First-principles data

Ca2AuGa2 (C2/m) by r²SCAN => bare plasma frequency ωpl 3.26 eV, rms Fermi velocity ⟨v_F²⟩^(1/2) 4.00 ×10⁵ m/s, resistivity–mean free path product (ρλ) 20.3 ×10⁻¹⁶ Ω m², minimum plasma frequency 2.33 eV, largest intraband plasma frequency 4.11 eV, ρ0λ along the best axis 13.7 ×10⁻¹⁶ Ω m²
Ga₂LaAg₃O₆ (C2/m) by PBEsol (remark: doubtful) => reciprocal of the direction-averaged inverse hole effective mass 1.567 m_0
NiBiLa₂O₆ (P2₁/c) by r2SCAN+U => bare plasma frequency ωpl 0.45 eV, rms Fermi velocity ⟨v_F²⟩^(1/2) 1.24 ×10⁵ m/s, resistivity–mean free path product (ρλ) 318 ×10⁻¹⁶ Ω m², minimum plasma frequency 0.37 eV, largest intraband plasma frequency 0.57 eV, ρ0λ along the best axis 217 ×10⁻¹⁶ Ω m²
wurtzite AlN (P63mc), Mg on Al's site next to interstitial H by HSE06 => E(+/0) - E_VBM 0.12 eV, E_CBM - E(+/0) 5.48 eV, E(0/2-) - E_VBM 4.01 eV, E_CBM - E(0/2-) 1.59 eV